[DFT (r2SCAN)] Sr2InRhO5 [Cmc21]: hole mass (along a) = 2.4 m_e, hole mass (along c) = 15 m_e
[r²SCAN+rVV10 with HSE06 band edges] Sn2Ba3P4 [P21/c], Si replacing P, 4e position (0.47, 0.07, 0.28), grown under conditions most conducive to this defect (remark: further charges may be stable): formation energy with Fermi level in mid gap = 1.66 eV
[r²SCAN+U+rVV10] TiAl2Br8 [Pnnm]: spontaneous polarisation = 0.0 μC/cm²
[DFT (r2SCAN)] β-Ti4Bi2O11, (110) face, Bi termination above O, from the bulk band edges: surface electron affinity = 3.76 eV
[DFT (r2SCAN)] GaCoGe [P4/nmm]: resistivity times mean free path along worst axis = 35.7 ×10⁻¹⁶ Ω m²
[r²SCAN+rVV10] ZnNa2SiTe4 [I-42m]: band centre from the valence band top (filled shells, Te 5p) = -2.05 eV
[DFT (r2SCAN)] YbHgF4 [P4/mmm]: net moment = 0.12 μB per atom
[DFT (r2SCAN)] YAgW2O8 [P1]: energy above hull = 45 meV/atom, cohesive energy = 6.23 eV/atom, density = 7.35 g/cm³, formation energy with spin-orbit coupling = -2.417 eV/atom